{"formula": "Rb2Ge2S5", "sg": "#15", "xc": "r2SCAN+rVV10", "volume of the conventional unit cell (72 atoms) [Å³]": 2046, "volume per atom [Å³]": 28.42}
{"formula": "Zr8Ni2AlGa", "sg": "P422", "xc": "MACE-MPA-0 (machine-learned potential)", "unit-cell volume (12 atoms) [Å³]": 235.9, "volume per atom [Å³]": 19.66}
{"formula": "AgAsSe3", "sg": "#14", "xc": "r2SCAN+rVV10", "unit cell volume [Å³]": 507.8, "number of formula units Z": 4}
{"formula": "ScGe2SbS5", "sg": "#156", "xc": "rVV10", "unit cell volume [Å³]": 199.9, "number of formula units Z": 1}
{"formula": "In5GaAs6", "sg": "P-4m2", "xc": "DFT-LDA", "cell volume (12 atoms) [Å³]": 320.5}
{"formula": "W3MoSe6Te2", "sg": "P3m1", "xc": "DFT-LDA", "unit cell volume [Å³]": 247.6, "number of formula units Z": 1}
{"formula": "LaCeCu2Si2", "sg": "#187", "xc": "MACE-MPA-0 (machine-learned potential)", "unit-cell volume [Å³]": 248.9, "number of atoms in the cell": 12}
{"formula": "Cu2MnTe3", "sg": "#59", "xc": "r2SCAN+rVV10", "volume of the unit cell [Å³]": 291.7, "number of atoms in the cell": 12}
{"formula": "Ge17Te2", "sg": "#166", "xc": "r2SCAN+rVV10", "conventional cell volume (hexagonal axes) [Å³]": 1361, "number of atoms in the cell": 57, "volume per atom [Å³]": 23.87}
{"formula": "ScIrGa4Al", "sg": "#123", "xc": "r²SCAN", "volume of the unit cell (Z = 1) [Å³]": 118.9}
{"formula": "AgCoF3", "sg": "Cmmm", "xc": "r2SCAN+U", "unit cell volume [Å³]": 122.7, "number of atoms in the cell": 10}
{"formula": "Y4SnSbSeS", "sg": "#10", "xc": "PET-OMat-S (machine-learned potential)", "unit cell volume (8 atoms) [Å³]": 210.9, "volume per atom [Å³]": 26.36}
{"formula": "CsSnF2Br", "sg": "#8", "xc": "SOGGA", "volume of the conventional unit cell (Z = 2) [Å³]": 291.9}
{"formula": "zinc-blende AlSb", "xc": "PET-OMat-S (machine-learned potential)", "unit cell volume (8 atoms) [Å³]": 241.8}
{"formula": "α-Ge", "xc": "Tersoff (force field)", "cell volume (8 atoms) [Å³]": 181.0}
{"formula": "ZnZrRuRh", "sg": "#216", "xc": "HSE", "volume of the conventional unit cell [Å³]": 244.7, "number of formula units Z": 4, "volume per atom [Å³]": 15.29}